Calculated properties

Ca₂ScZn₃ in Cmmm | r2SCAN | real part of the dielectric constant at a wavelength of 633 nm: -3.2 | absorptive part ε_2 of the complex permittivity for 633 nm light: 11
Zr₃AsSe₃ in I4₁32 | r2SCAN | E_f: -1.51 eV/atom
In2S3 in P61, at 600 K | r²SCAN+rVV10 | lattice component of thermal conductivity (κ_l): 1.1 W m-1 K-1 | phonon thermal conductivity of the isotopically pure crystal: 1.1 W m-1 K-1 | polycrystalline lattice thermal conductivity (100 nm grain size): 0.80 W m-1 K-1 | phonon thermal diffusivity D_ph: 0.70 mm²/s | volumetric specific heat at constant volume: 1.57 MJ/(m³ K) | anharmonic linewidth/frequency (heat-capacity-weighted, %): 4.8
NbZn₂Ga in P4/mmm | MS2 (remark: doubtful: it includes the strain energy of another functional's geometry) | E_f: -0.33 eV/atom
Fe₃AlC in R-3m, (11-20) slab, terminated by a half-occupied layer of Fe over FeAlC | r2SCAN | surface energy: 2.28 J/m2
Cr2InGaO8 in Imm2 | r2SCAN | magnetization M: 0.17 μ_B/atom
Li3CrH6 in R-3c | r2SCAN | avg. Bader charge (Li): 0.89 e | avg. Bader charge (Cr): 1.25 e | avg. Bader charge (H): -0.65 e
RbInPo₂ in I4/mcm | r²SCAN+rVV10 shifted to the HSE06 gap | n_∞: 2.86 | ε_inf: 8.18 | refractive index at 589 nm: 3.72 | optical anisotropy Δn in the long-wavelength limit: 0.342 | refractive-index anisotropy at 589 nm: 0.429 | direct optical absorption onset E_onset at 1 μm⁻¹: 1.99 eV
gamma-CuBr in F-43m, (110) surface | r²SCAN+rVV10 | surface ionisation energy: 5.22 eV
elpasolite K₂LiAlH₆ | PBEsol | threshold energy for strong absorption (10 per micrometer): 4.843 eV | reflectance R at λ = 589 nm: 11.80 % | refractive index at 589 nm: 2.047 | imaginary part of the refractive index at 589 nm: 0.000 | refractive index at 193 nm: 1.832 | imaginary part of the refractive index at 193 nm: 1.951
alpha-Ga₄GeO₈ in C2/m, Mg substitutional on Ga, atomic position 4i: 0.24, 0, 0.64 | DD-RSH-CAM (remark: further charges may be stable) | acceptor level (-1/0) above E_v: 2.37 eV | acceptor level (-1/0) below E_c: 3.58 eV
Pd₅AgBi in P4/mmm | r2SCAN | plasma frequency: 5.20 eV | RMS Fermi velocity: 5.73 ×10⁵ m/s | interconnect figure of merit ρλ: 11.7 ×10⁻¹⁶ Ω m² | plasma frequency along the direction where it is lowest: 4.89 eV | highest plasma frequency ω_p in any direction: 5.78 eV | resistivity scaling figure of merit ρλ for the best axis: 10.1 ×10⁻¹⁶ Ω m²
Mn₃Ta₂O₈ in I4₁/a | rev-vdW-DF2 | E_f: -2.30 eV/atom
Sr2CoO2Cl2 in I4/mmm | r²SCAN+rVV10 | E_f: -2.52 eV/atom
yttrium carbodiimide in R-3c, S substitutional on N | r²SCAN with HSE06 band edges | no. of unpaired electrons for defect charge +1: 0.00 | no. of unpaired electrons for defect charge -1: 0.00 | no. of unpaired electrons for defect charge -2: 1
MnPtTeO₆ in P-31c | r²SCAN+U | avg. on-site spring constant k of Mn: 101 N/m | avg. on-site spring constant k of Pt: 739 N/m | avg. on-site spring constant k of Te: 673 N/m | avg. on-site spring constant k of O: 243 N/m
Cu₃AsS₄ in I-42m | r2SCAN | interband ε_2 at 0.5 eV: 5.1 | interband ε_2 at 0.75 eV: 13 | interband ε_2 at 1 eV: 14 | interband ε_2 at 1.25 eV: 11 | interband ε_2 at 1.5 eV: 6.3 | interband ε_2 at 2 eV: 5.5
a-(In₂O₃)₀.₅₃₈(MgO)₀.₃₀₈(SnO₂)₀.₁₅₄ | r²SCAN+rVV10 (remark: a learned potential made the glass; this method failed its lab check; its conductivities tend to be low) | thermal conductivity at 100 K from Allen-Feldman theory: 0.413 W m-1 K-1 | thermal conductivity at 150 K from Allen-Feldman theory: 0.551 W m-1 K-1 | thermal conductivity at 200 K from Allen-Feldman theory: 0.648 W m-1 K-1 | thermal conductivity at 250 K from Allen-Feldman theory: 0.715 W m-1 K-1 | thermal conductivity at 400 K from Allen-Feldman theory: 0.816 W m-1 K-1 | thermal conductivity at 500 K from Allen-Feldman theory: 0.846 W m-1 K-1
La₄CuAl₃O₁₂ in Im-3m | r2SCAN | energy above the ground-state hull: 37 meV per atom | E_coh per atom: 6.47 eV/atom | mass per unit volume: 6.72 g/cc
Na₂Ti₂As₂O in I4/mmm | HSE06 | calculated energy gap: 0.29 eV
TaNb₅Ru₆ in Immm | r2SCAN | plasma frequency: 3.85 eV | RMS Fermi velocity: 3.80 ×10⁵ m/s | interconnect figure of merit ρλ: 14.0 ×10⁻¹⁶ Ω m² | plasma frequency along the direction where it is lowest: 3.48 eV | highest plasma frequency ω_p in any direction: 4.46 eV | resistivity scaling figure of merit ρλ for the best axis: 11.0 ×10⁻¹⁶ Ω m²
Ga2MoWO8F2 in P-4m2, +1.6% uniaxial strain along [100] | rev-vdW-DF2 | calculated smallest direct gap: 3.356 eV
CrRuO₄ in Cmmm | r²SCAN+U | Cr 3d partial density of states at the Fermi level per eV per Cr atom: 0.47 | Ru 4d partial density of states at the Fermi level per eV per Ru atom: 0.69 | O 2p partial density of states at the Fermi level per eV per O atom: 0.21
LaZr₂Ga₂ in I4/mmm | r2SCAN | nearest-neighbour Ga–Ga distance: 2.54 Å | shortest Zr–Ga distance: 2.88 Å | shortest La–Ga distance: 3.34 Å